Calculated properties

formula, space group, theory, one-dimensional r.m.s. amplitude of vibration of zinc atoms at 298 K [Å], one-dimensional r.m.s. amplitude of vibration of nickel atoms at 298 K [Å], one-dimensional r.m.s. amplitude of vibration of oxygen atoms at 298 K [Å]
Zn2Ni3O8, C2/m, r2SCAN+U, 0.077, 0.057, 0.072